First-principles data

r2SCAN run on K2MnAlF7 (Imma) finished: net moment m per formula unit = 0.00 Bohr magnetons